DFT results

| Crystal | Space group | Method | Computed difference between the direct and fundamental G0W0 band gaps without excitonic effects [eV] |
|---|---|---|---|
| AlSbO4 | I4_1md, #109 | G₀W₀@r2SCAN | 0.00 |
| half-Heusler YPdBi | F-43m | G₀W₀@r2SCAN | 0.00 |